Computed values

## niobium dioxide chloride (space group P2_1/m)
r2SCAN+rVV10, averaged at 300 K results
average hole effective mass: 3.36 m_0